First-principles data

- Y4Rh7Sb6 (Im-3m): r²SCAN CIELAB lightness L* 76, a* 0.00, CIELAB b* 7, CIELAB chroma 7
- TaFeNi2O6 (R3, No. 146): r2SCAN+U u_rms of O along c at 298 K 0.074 Å, 298 K rms displacement ⟨u_⊥c²⟩^(1/2) of oxygen atoms 0.070 Å
- NiH3IO6·6H2O (Pc): r2SCAN+rVV10 shifted to the HSE06 gap RI (long-wavelength limit) 1.61, ε∞ 2.58, index of refraction n for 589 nm light 1.62, double refraction at long wavelengths 0.038, Δn(589 nm) 0.039, Vd 65
- NiBaSe2 (P4/nmm, No. 129): r²SCAN net magnetization 0.00 μ_B/atom
- Mg2P2Se6 (R-3, No. 148), conduction electrons: HSE06 with spin–orbit coupling maximum PF/τ at room temperature 17 ×10¹⁰ W/(m K² s), maximum PF/τ at 600 K 36 ×10¹⁰ W/(m K² s), maximum PF/τ at 900 K 62 ×10¹⁰ W/(m K² s)
- Sn2NiCdN4 (I-4, No. 82), 1 + 1 superlattice: SevenNet-l3i5 (machine-learned potential) volume 14.8 A^3/atom
- Co3TiB2 (P6/mmm, No. 191): r²SCAN crystallographic density Dx 7.10 g/cm³, cohesive energy 5.58 eV atom⁻¹, total density of states (TDOS) at EF 0.437 per eV per atom
- ZrPdNiAl (P-6m2): TM ΔHf -0.66 eV atom⁻¹
- Fe2Mn0.5V0.5Al (I4mm, No. 107), random mixed crystal: r²SCAN E_mix 31.7 meV atom⁻¹, interaction parameter Ω 0.508 eV per shared site, total spin moment per atom 0.00 μ_B/atom, crystallographic density Dx 6.51 g/cm³, relative excess volume V^E/V_Vegard 0.6 %
- Al6AuSr (P4/mmm, No. 123): r²SCAN λ 0.29, relative contribution of the three lowest phonon branches to λ 21 %, Tc 0.00 K, anisotropic superconducting transition temperature 0.00 K, electronic heat capacity coefficient renormalised by electron-phonon coupling 5.7 mJ/(K² mol of formula units), DOS at EF summed over both spin channels 0.23 per eV per atom
- Mo2Nb2Ba3O12 (Ama2, No. 40): GGA-PBEsol incompressibility 197 GPa
- Sn3AgAu3 (R-3, No. 148), Cd_{Ag}, 1 in 4: GGA-PBEsol average DOS within approximately ±0.4 eV of the Fermi level 0.358 states/eV per atom